DFT results

Crystal, Space group, Method, Result
Y3ReB7, Cmcm, PET-OMat-S (machine-learned potential), volume of the unit cell 522.2 Å³; number of formula units Z 4; volume per atom 11.87 Å³
InGaAlBAs2N2, P1, PBEsol, unit cell volume (8 atoms) 122.2 Å³
Y4Se7, P-42m, r²SCAN, cell volume V 265.3 Å³; number of formula units Z 1; volume per atom 24.12 Å³
L12 CrNi₃, "Pm3̄m, No. 221", r²SCAN, unit cell volume (Z = 1) 43.92 Å³
CoSb2-type iridium dinitride, -, HSE06, unit cell volume 107.7 Å³; number of formula units Z 4
Ta4Cr, I4/m, PET-OMat-S (machine-learned potential), conventional cell volume (Z = 2) 170.0 Å³
Li₂Zr₂Ni₂GaAl, "P4̄m2, No. 115", r²SCAN, cell volume 113.7 Å³; number of formula units Z 1; volume per atom 14.21 Å³
NiCu₂Zn, "P4/mmm, No. 123", RPBE, volume of the conventional unit cell 49.73 Å³; number of formula units Z 1; volume per atom 12.43 Å³
Hf3Ru3SiP2, P-62m, r²SCAN, unit-cell volume (Z = 1) 135.6 Å³; volume per atom 15.07 Å³
ordered ZnTe₀.₅S₀.₅, "P4̄m2, No. 115", PBEsol, unit-cell volume 93.15 Å³; number of atoms in the cell 4
SnGeSi2Se8, Imm2, SevenNet-l3i5 (machine-learned potential), unit cell volume 580.1 Å³; number of atoms in the cell 24
Np₂Se₅, "P4₂/nmc, No. 137", MACE-MPA-0 (machine-learned potential), conventional cell volume 325.3 Å³; number of atoms in the cell 14; volume per atom 23.23 Å³